Simulation summary

crystal, symmetry, system, functional, remark, result
ordered Mg₀.₅Cd₀.₅S₀.₅Se₀.₅, P3m1, at a pressure of 8 GPa, TPSSh, -, theoretical min. direct gap 2.494 eV
Heusler ScNi₂Sn, Fm-3m, -, r²SCAN, -, G 58.7 GPa; Young's modulus 155 GPa; Poisson ratio 0.32; ρ_calc 7.80 g/cc; bulk modulus 142 GPa; universal anisotropy index (5G_V/G_R + K_V/K_R − 6) 0.73
PdPtAgAu, R3m, -, r²SCAN, -, mean atomic volume 16 Å3/atom
VCoNiIr, Pmmm, -, r²SCAN, -, Ir 5d orbital occupancy per atom 8.0; mean energy of the filled iridium 5d states measured from the Fermi level -3.99 eV
Cd4BeSe5, I-4, at 300 K, r2SCAN+rVV10, -, intragrain lattice thermal conductivity along a for a grain size of 100 nm 1.8 W/m-K; phonon thermal conductivity in the b direction inside one 100 nm grain 1.8 W/m-K; lattice thermal conductivity κ_L of an individual 100 nm crystallite along the c axis 1.6 W/m-K
Ac4ThP5, I4/m, -, r2SCAN+rVV10, -, PDOS(E_F) of actinium 6d orbitals per eV per atom of Ac 0.33; PDOS(E_F) of actinium 5f orbitals per eV per atom of Ac 0.041; PDOS(E_F) of thorium 6d orbitals per eV per atom of Th 0.31; PDOS(E_F) of thorium 5f orbitals per eV per atom of Th 0.12; PDOS(E_F) of phosphorus 3p orbitals per eV per atom of P 0.053
cubic perovskite SrFeO₃, -, "(100) facet, outermost layer FeO₂, subsurface SrO", r²SCAN, -, work function Φ 6.0 eV
Cr(100) on FeP₂(101), -, -, r2SCAN+rVV10 with HSE06 band edges, this method failed a lab check: a barrier's change between two metals on one substrate, φ_Bn 0.71 eV; φ_Bp 0.90 eV
Fm-3m Be2C(111) on R-3m RbLaSe2(0001), -, -, r2SCAN+rVV10 with HSE06 band edges, -, valence-band offset (Be₂C minus RbLaSe₂) -0.63 eV; conduction-band offset (Be₂C minus RbLaSe₂) -1.59 eV
Cu₂PdIn, F-43m, -, r²SCAN, -, real dielectric function ε_1(633 nm) -8.7; imaginary part of the dielectric constant at a wavelength of 633 nm 3.6
ordered Sr₀.₅Ca₁.₅Ge, Pmc2₁, at T = 600 K, r²SCAN, -, lattice contribution to the thermal conductivity parallel to a 0.78 W/m-K; lattice thermal conductivity along the b axis 0.75 W/m-K; LTC along the c-axis 0.76 W/m-K
BaMgAg₂As₂O₈, P-3, -, N12-SX, -, theoretical band-gap energy 3.5 eV